DFT (r2SCAN) predicts that Ag2 Al1 Ga1 O4 (Pmma) has a unit-cell volume of 183.9 Å³, a number of formula units Z of 2 and a volume per atom of 11.49 Å³.
DFT (r2SCAN) predicts that Sr4N2FI (R-3m) has a unit cell volume (hexagonal axes) of 548.3 Å³, a number of formula units Z of 3 and a volume per atom of 22.85 Å³.